Calculated properties

## Li₂ReO₄ (Cmce, #64)
PBEsol results
density: 6.15 g/cm3
total density of states (TDOS) at E_F: 0.31 per eV per atom

## NaTaS3 (Cmcm)
r2SCAN results
total magnetic moment per atom: 0.00 μB/atom

## ordered Sn₀.₂₅Si₀.₇₅ (P4̄m2, #115), +0.75% biaxial strain in the (001) plane
r2SCAN results
a: 4.063 Å
cell parameter along the c axis: 5.720 Å
density: 3.570 g/cm3
nearest-neighbor distance averaged over all atoms: 2.446 Å
minimum distance from Si to its nearest neighbors: 2.406 Å
longest Si–neighbour distance in the first coordination sphere: 2.568 Å

## Tl₂Sn₂TeS₂ (R3̄m, #166)
HSE06+D3 results
density: 7.19 g/cm3